PBEsol on HSE06 bands+SOC gives CdI2-type SiS2 (P-3m1) (+3.6% shear strain between [11-20] and [0001]) an orientation-averaged electron mobility at 300 K of 110.5 cm² V⁻¹ s⁻¹ and a p-type carrier mobility at 300 K (orientational average) of 47.61 cm² V⁻¹ s⁻¹. PBEsol on HSE06 bands+SOC predicts that pseudocubic Si3P4 (P-43m) (+1.5% biaxial strain parallel to (110)) (remark: doubtful) has an orientation-averaged electron mobility at 300 K of 257.2 cm² V⁻¹ s⁻¹ and an electron mobility μ_n (avg. in strained plane, T = 300 K) of 289.4 cm² V⁻¹ s⁻¹. PBEsol on HSE06 bands+SOC predicts that B4 MgSe (uniaxial strain ∥ [11-20]: +0.75%) has an orientation-averaged electron mobility at 300 K of 291.9 cm² V⁻¹ s⁻¹, a μ_e along the stress axis at 300 K of 303.2 cm² V⁻¹ s⁻¹, an average electron mobility perpendicular to the stress at 300 K of 286.3 cm² V⁻¹ s⁻¹, a p-type carrier mobility at 300 K (orientational average) of 19.82 cm² V⁻¹ s⁻¹, a hole mobility along the stress direction at 300 K of 11.43 cm² V⁻¹ s⁻¹ and a μ_p (⊥ stress, avg., 300 K) of 24.02 cm² V⁻¹ s⁻¹.